Simulation summary

- ordered Ca5Mg0.5Cd0.5 (#139): revTPSS (remark: doubtful: it includes the strain energy of another functional's geometry) energy of mixing from Ca5Mg and Ca5Cd in the P4/mmm structure 2.547 meV/atom